DFT results

double perovskite Sr2ZnUO6, at 300 K by r2SCAN => cubic forces at classical thermal displacements percent of harmonic 14, four phonon percent of heat carrying phonons scattering 9, tunnelling percent of conductivity 21
chalcopyrite ZnGeSb2 (space group I-42d) by r2SCAN+rVV10 => nearest neighbours (Zn–Sb) 2.61 Å, nearest neighbours (Ge–Sb) 2.65 Å